First-principles data

DFT-r2SCAN gives B19 WIr [Pmma] a median phonon energy weighted by contribution to the resistivity at 77 K of 17 meV.
DFT-r2SCAN predicts that La8As4PS3 [R-3m] has a median phonon energy weighted by contribution to the resistivity at 77 K of 14 meV.
PBEsol+SOC gives Y2Ir2Cu [Immm] a median phonon energy weighted by contribution to the resistivity at 77 K of 11 meV.
PBEsol+SOC gives PtAg3 [Pm-3m] a median phonon energy weighted by contribution to the resistivity at 77 K of 12 meV.